Computed values

We ran r2SCAN on Lu2Os2O7 in Fd-3m and found that its cell volume (Z = 8) is 1028 Å³. When Y2Ni2Sn in P4/mbm, no. 127 is calculated with r2SCAN, the cell volume is 197.7 Å³ and the number of formula units Z is 2. When ScCu2 in I4/mmm, no. 139 is calculated with PBE, the cell volume (Z = 2) is 91.66 Å³. We ran r2SCAN+rVV10 on CsCdP in P4/nmm, no. 129 and found that its cell volume is 174.2 Å³, its number of formula units Z is 2 and its volume per atom is 29.04 Å³. When NiFe in C2/m, no. 12 is calculated with PBEsol, the cell volume is 86.38 Å³ and the number of formula units Z is 4. We ran r2SCAN on Cs2Ge3Te5 in C2/m, no. 12 and found that its cell volume is 779.1 Å³ and its number of formula units Z is 2. When Ag3Cr(PO4)2 in C2/m, no. 12 is calculated with r2SCAN+U, the cell volume is 332.1 Å³ and the number of atoms in the cell is 28. When BiGa2AlN4 in Pm, no. 6 is calculated with PET-OMAD-S+D3(BJ) (machine-learned potential), the cell volume is 101.5 Å³ and the number of atoms in the cell is 8. We ran SevenNet-0 (machine-learned potential) on antiperovskite Co3SnC and found that its cell volume is 56.71 Å³, its number of formula units Z is 1 and its volume per atom is 11.34 Å³. We ran r2SCAN on CdPbSeTe in R3m, no. 160 and found that its cell volume (hexagonal axes) is 439.7 Å³, its number of atoms in the cell is 12 and its volume per atom is 36.64 Å³. When Sc4GaBiN in Cmcm is calculated with r2SCAN, the cell volume is 557.2 Å³, the number of formula units Z is 4 and the volume per atom is 19.90 Å³. When Nd8PoO3(AsO4)7F in P1, no. 1 is calculated with r2SCAN, the cell volume (Z = 1) is 649.0 Å³. We ran r2SCAN on CaYNi2As2 in P-3m1, no. 164 and found that its cell volume is 112.3 Å³ and its number of formula units Z is 1. We ran AM05 on BaLaCoSe4 in I4mm, no. 107 and found that its cell volume is 346.7 Å³ and its number of formula units Z is 2. When Ca2PuHfN4 in P2/m is calculated with r2SCAN, the cell volume (Z = 1) is 112.0 Å³ and the volume per atom is 14.00 Å³. We ran MACE-MPA-0 (machine-learned potential) on Mg2TiSn in P4/mmm and found that its cell volume (4 atoms) is 79.32 Å³. We ran r2SCAN on YPdCuSn2 in I-4m2, no. 119 and found that its cell volume (Z = 2) is 211.9 Å³. When Pb4S2SeTe in P2/m is calculated with PBE, the cell volume (8 atoms) is 238.6 Å³ and the volume per atom is 29.83 Å³. We ran r2SCAN on ReFeGe in P6_3/mmc, no. 194 and found that its cell volume (6 atoms) is 80.53 Å³ and its volume per atom is 13.42 Å³. We ran PBEsol on Y3ZnN in Cmcm, no. 63 and found that its cell volume (Z = 4) is 413.1 Å³ and its volume per atom is 20.65 Å³. When Ti2MoCo6Ni3 in R3m, no. 160 is calculated with EAM (force field), the cell volume (hexagonal axes) is 445.7 Å³ and the number of formula units Z is 3. We ran r2SCAN+rVV10 on Mg3MnSe4 in P-43m, no. 215 and found that its cell volume is 206.2 Å³ and its number of formula units Z is 1. When D03 Fe3Ge is calculated with MACE-MPA-0 (machine-learned potential), the cell volume is 191.7 Å³ and the number of formula units Z is 4. We ran HSEsol on alpha-Mn2SiO4 and found that its cell volume (Z = 4) is 315.8 Å³ and its volume per atom is 11.28 Å³.